Computed values

Rb3Li2HgF8 [P-3m1] by r²SCAN → bulk resistivity times mean free path along the axis where the product is largest 250 ×10⁻¹⁶ Ω m², transport spin polarization P_t -100 %
Pd2Rb3CsH8 [P-4, #81], under an applied pressure of 2 GPa by HLE17 → computed E_g (direct) 3.646 eV